PBEsol run on Ti3GaAl2 (C2/m) finished: unit cell volume = 186.2 Å³, number of formula units Z = 2
r²SCAN run on Sn2Pb2S3Se (Cm) finished: unit cell volume = 425.7 Å³, number of atoms in the cell = 16